DFT results

Compound & Space group & Case & Method & Lowest Γ-point phonon frequency excluding acoustic modes (imaginary reported as negative) [cm-1] \\
\hline
1T-PdSe$_{2}$ & P$\bar{3}$m1 & +2% axial strain in the [0001] direction & LDA & 119.7 \\